At the r2SCAN with spin–orbit coupling level, C7H10N2 in P21/c shows a spin splitting of the valence band of 0.00 meV, a spin-splitting coefficient α$_{VB}$ of 0.00 eV Å, a conduction-band spin splitting of 0.00 meV and a spin-splitting coefficient α$_{CB}$ of 0.00 eV Å.

At the DFT-r2SCAN level, Ca1 Pt9 Y2 in R-3m, #166 (remark: metallic, and in good metals electrons carry most of the heat) shows a K/G of 3.34, a speed of sound (longitudinal) of 4.13 km/s, a shear wave velocity of 1.91 km/s, an average sound speed v$_{avg}$ of 2.15 km/s, a Debye temperature θ$_{D}$ of 243 K and a glass limit of κ$_{lat}$ of 0.63 W/(m·K).

At the DFT-r2SCAN level, V2PdPt5 in Pbam shows a size of the Pd NMR quadrupolar coupling C$_{Q}$ of 48.6 MHz and a maximum palladium nuclear quadrupole resonance (NQR) frequency of 14.5 MHz.

According to DFT-r2SCAN, As1 Ga1 O3 in Cm, #8 has an effective mass of electrons of 0.38 m₀.

At the r2SCAN with HSE06 band edges level, H$_\text{i}$ in tetragonal In$_{2}$S$_{3}$ shows an ε(0/+1) − E$_{v}$ of 1.85 eV and an E$_{c}$ − ε(0/+1) of 0.02 eV.

According to DFT-r2SCAN, Ba1 S3 Ta1 in Pm-3m, #221 has an interband ε$_{2}$ at 3 eV of 11 and an interband ε$_{2}$ at 5 eV of 4.3.

According to r2SCAN+rVV10, fcc Al(111) deposited on hcp Lu(0001) has an interfacial work of separation of 2.75 J/m^2, a shortest distance across the interface of 2.81 Å and a work function difference (Al minus Lu) of 0.489 eV.

According to DFT-r2SCAN, In5 Mg1 Sc4 in P4/mmm, #123 has a free-carrier plasma energy without interband screening of 4.03 eV, a lowest bare plasma energy over all polarisations of 3.47 eV, a lowest plasmon energy ħω_pl of 12.51 eV, an absorptance averaged over the solar spectrum in the opaque limit of 42 %, a visible light transmittance of a 10 nm film of 20 % and a hyperbolic window width of 0.00 eV.

At the DFT (LDA) level, Pb2 S1 Te3 Zn2 in Pm, #6 shows a G$_{VRH}$ of 20.20 GPa, a Young's modulus E in the Hill approximation of 52.71 GPa, a Poisson's ratio (Hill) of 0.305, an aggregate compressional wave velocity V$_{P}$ of 3.188 km/s and a speed of sound (shear waves, polycrystal) of 1.689 km/s.

At the DFT-PBEsol level, S3 Sr1 Y2 in P-3m1, #164 shows a lowest zone-center optical phonon frequency (negative if imaginary) of 107.9 cm⁻¹.

According to r2SCAN+rVV10, Br6 K1 Na2 Tl3 in C2/m, #12 has a calculated minimum direct band gap with spin-orbit coupling of 3.23 eV.

According to DFT-r2SCAN, a (100) slab of CaBe2Ge2-type LaNi$_{2}$As$_{2}$ (terminated by LaNi$_{2}$As$_{2}$ over LaNi$_{2}$As$_{2}$) has a mean of the two principal surface stresses (tension positive) of 2.4 N/m.

According to DFT-r2SCAN, Au1 Eu1 In1 in Pnma, #62 has an E$_{f}$ of -0.8 eV per atom.

According to DFT-r2SCAN, Ga3 In1 P2 Sb2 in R3m, #160 (on the lattice of InGa3As2Sb2) has a mean NN distance of 2.529 Å and a mean distance d$_{avg}$ of the 4 nearest atoms from the P site of 2.510 Å.

According to DFT-r2SCAN, Ba2MgGe2O7 in P-421m has a first-neighbor distance r(Ge–O) of 1.73 Å, a first-neighbor distance r(Mg–O) of 1.97 Å and a first-neighbor distance r(Ba–O) of 2.68 Å.

At the r2SCAN+rVV10 with HSE06 band edges level, P42/mnm SnO2(100) on Fmmm Cs2P3(001) shows a valence band offset of SnO$_{2}$ with respect to Cs$_{2}$P$_{3}$ of -2.97 eV and a conduction band offset of SnO$_{2}$ with respect to Cs$_{2}$P$_{3}$ of -1.51 eV.